First-principles data

## cubic perovskite barium cerate
r2SCAN results
⟨q_Bader⟩(Ba): 1.61 e
⟨q_Bader⟩(Ce): 2.32 e
⟨q_Bader⟩(O): -1.31 e

## C10H13ClN2O4 (P21)
r²SCAN+rVV10 results
⟨q_Bader⟩(C): 0.26 e
⟨q_Bader⟩(H): 0.18 e
⟨q_Bader⟩(O): -0.85 e
⟨q_Bader⟩(N): -0.40 e
⟨q_Bader⟩(Cl): -0.77 e

## K2SiN2 (Ibam, No. 72)
r2SCAN results
⟨q_Bader⟩(K): 0.79 e
⟨q_Bader⟩(Si): 3.08 e
⟨q_Bader⟩(N): -2.33 e

## YPd4Zn3 (R-3m, No. 166)
r2SCAN results
⟨q_Bader⟩(Y): 1.75 e
⟨q_Bader⟩(Pd): -0.71 e
⟨q_Bader⟩(Zn): 0.36 e

## BiCrSe3 (P2_1/m, No. 11)
r²SCAN+rVV10 results
⟨q_Bader⟩(Bi): 1.06 e
⟨q_Bader⟩(Cr): 1.25 e
⟨q_Bader⟩(Se): -0.77 e

## ScZrRhAu (P4mm, No. 99)
r2SCAN results
⟨q_Bader⟩(Sc): 1.59 e
⟨q_Bader⟩(Zr): 1.50 e
⟨q_Bader⟩(Rh): -1.66 e
⟨q_Bader⟩(Au): -1.44 e

## CaY2MgAu4 (R-3m)
r2SCAN results
⟨q_Bader⟩(Ca): 1.37 e
⟨q_Bader⟩(Y): 1.76 e
⟨q_Bader⟩(Mg): 1.55 e
⟨q_Bader⟩(Au): -1.61 e

## CaIn2GaSn (Cmcm, No. 63)
r2SCAN results
⟨q_Bader⟩(Ca): 1.32 e
⟨q_Bader⟩(In): -0.23 e
⟨q_Bader⟩(Ga): -0.28 e
⟨q_Bader⟩(Sn): -0.57 e

## Y2MnAg (P4/mmm, No. 123)
r2SCAN results
⟨q_Bader⟩(Y): 1.41 e
⟨q_Bader⟩(Mn): -1.31 e
⟨q_Bader⟩(Ag): -1.51 e

## Sc5Hf5Sn6 (Amm2, No. 38)
r2SCAN results
⟨q_Bader⟩(Sc): 1.35 e
⟨q_Bader⟩(Hf): 0.97 e
⟨q_Bader⟩(Sn): -1.93 e

## Co2RuGa3 (P4/mmm)
r2SCAN results
⟨q_Bader⟩(Co): -0.29 e
⟨q_Bader⟩(Ru): -0.63 e
⟨q_Bader⟩(Ga): 0.40 e

## K2Ag2PuTe4 (C2/m, No. 12)
r²SCAN+rVV10 results
⟨q_Bader⟩(K): 0.80 e
⟨q_Bader⟩(Ag): 0.08 e
⟨q_Bader⟩(Pu): 1.62 e
⟨q_Bader⟩(Te): -0.84 e

## C18H17FN2O (P-1, No. 2)
r²SCAN+rVV10 results
⟨q_Bader⟩(C): 0.20 e
⟨q_Bader⟩(H): 0.06 e
⟨q_Bader⟩(O): -1.16 e
⟨q_Bader⟩(N): -1.30 e
⟨q_Bader⟩(F): -0.70 e

## Sc4PdCu2Al (R-3m, No. 166)
r2SCAN results
⟨q_Bader⟩(Sc): 1.48 e
⟨q_Bader⟩(Pd): -2.03 e
⟨q_Bader⟩(Cu): -1.37 e
⟨q_Bader⟩(Al): -1.14 e

## LiAsTe2 (Cc)
r²SCAN+rVV10 results
⟨q_Bader⟩(Li): 0.89 e
⟨q_Bader⟩(As): 0.07 e
⟨q_Bader⟩(Te): -0.48 e

## BaSrSb2 (P-62m, No. 189)
r²SCAN+rVV10 results
⟨q_Bader⟩(Ba): 1.30 e
⟨q_Bader⟩(Sr): 1.41 e
⟨q_Bader⟩(Sb): -1.35 e